Simulation summary

When monoclinic Hf₇ZrC₂N₂ (space group C2) is calculated with r²SCAN, the density is 12.00 g/cm³, the mean distance to the nearest neighbour is 2.236 Å, the lattice constant a is 6.363 Å, the lattice constant b is 9.515 Å, the lattice constant c is 6.364 Å and the β of the conventional cell is 90.47 °.
When triclinic SrBi₅O₉ (space group P1) is calculated with r2SCAN+rVV10, the density is 8.33 g/cm³, the energy above competing phases is 95 meV/atom and the cohesive energy is 4.18 eV/atom.
When tetragonal TiGe₂O₆ (space group P4₂/mnm) is calculated with r²SCAN, the density is 5.50 g/cm³, the energy above competing phases is 34 meV/atom and the cohesive energy is 5.56 eV/atom.
When cubic FrCsBaSrF₆ (space group F4̄3m) is calculated with r²SCAN, the density is 4.852 g/cm³, the mean distance to the nearest neighbour is 2.617 Å, the lattice constant a is 9.835 Å, the mean distance from Fr to its 12 nearest neighbours is 3.478 Å and the mean distance from Cs to its 12 nearest neighbours is 3.478 Å.
We ran r²SCAN on cubic RbBaYWO₆ (space group F4̄3m) and found that its density is 6.69 g/cm³, its energy above competing phases is 11 meV/atom and its cohesive energy is 6.17 eV/atom.
When monoclinic Cu₃ScO₃ (space group P2/c) is calculated with r²SCAN, the density is 5.45 g/cm³, the energy above competing phases is 86 meV/atom and the cohesive energy is 5.08 eV/atom.
We ran r2SCAN+rVV10 on monoclinic InSbTe₂ (space group P2₁/m) and found that its density is 6.52 g/cm³.
When a-Si-Al-O-N (cation ratio Si:Al = 53:47, N/(N+O) = 0.24) is calculated with r2SCAN+rVV10 (remark: a learned potential made the glass), the density is 2.828 g/cm³, the Young's modulus is 130.322 GPa, the mean coordination of the cations is 4.169, the mean bond length is 1.742 Å and the formation energy is -2.541 eV/atom.